| Compound | Symmetry | Case | Theory | Remark | Result |
|---|---|---|---|---|---|
| Br6 Ca1 Sn2 | C2/m, monoclinic | - | r2SCAN+rVV10 | - | elastic stiffness C11 27.0 GPa; elastic stiffness C12 18.0 GPa; elastic stiffness C13 9.6 GPa; elastic stiffness C22 40.7 GPa; elastic stiffness C23 10.6 GPa; elastic stiffness C33 40.7 GPa |
| Cd1 Mg2 Te3 | Cc, monoclinic | - | r2SCAN+rVV10 and r2SCAN | - | elastic stiffness C46 -5.2 GPa |
| C<sub>12</sub>H<sub>25</sub>Cl<sub>3</sub>CuN<sub>4</sub> | R3, rhombohedral | - | r2SCAN+rVV10 | - | magnitude of e²qQ/h at the Cl site 19.1 MHz; maximum chlorine nuclear quadrupole resonance (NQR) frequency 9.63 MHz |
| As3 Ca2 Mg1 Rh4 | P-4m2, tetragonal | - | DFT-r2SCAN | - | ω<sub>p</sub> 3.21 eV; v<sub>F</sub>,rms 3.40 ×10⁵ m/s; ρ<sub>0</sub> × λ 19.5 ×10⁻¹⁶ Ω m²; lowest Drude plasma frequency 3.06 eV; largest principal plasma frequency 3.28 eV; figure of merit ρλ along the optimal transport axis 17.8 ×10⁻¹⁶ Ω m² |
| C18H15AgN4O4 | #2 | valence-band holes | r2SCAN + spin-orbit coupling | The holes are so heavy that they may hop rather than move in bands, which the calculation assumes | thermoelectric power at room temperature and a carrier density of 1e+18 cm⁻³ 697 uV/K; thermoelectric power at room temperature and a carrier density of 1e+19 cm⁻³ 499 uV/K; thermoelectric power at room temperature and a carrier density of 1e+20 cm⁻³ 300 uV/K; thermoelectric power at room temperature and a carrier density of 1e+21 cm⁻³ 96 uV/K |
| Cu1 In2 Zn1 | Amm2, orthorhombic | - | DFT-r2SCAN | - | colour parameter L* 93; colour parameter a* 0.00; color parameter b* 0.00; CIE 1976 a,b chroma 0.00 |
| Ag1 S2 Sm1 | P4<sub>3</sub>2<sub>1</sub>2, tetragonal | - | DFT-r2SCAN | 4f levels left out | ΔE<sub>hull</sub> 4 meV per atom; mass density 5.57 g/cc |
| Co2 Fe1 O4 | Imma, orthorhombic | - | DFT-r2SCAN | - | energy of the lowest non-altermagnetic order relative to the lowest altermagnetic order -52.4 meV per magnetic atom |
| Ni<sub>3</sub>Ge(110) [Pm-3m] on YTaO<sub>4</sub>(001) [P2/c] | - | - | r2SCAN+rVV10 | this method failed a lab check: work of separation | work of separation per unit area 1.58 J/m^2 |
| La5 O15 Ti4 | P2<sub>1</sub>/c, monoclinic | - | r2SCAN+U | - | electron effective mass m* 7.10 m_0 |
| Rb3Pd2Br7 | I4/mmm | - | r2SCAN+rVV10 | - | electron effective mass m* 1.20 m_0 |
| LaIrIn2 | Pbcm | - | DFT-r2SCAN | - | net spin moment 0.00 μB per atom |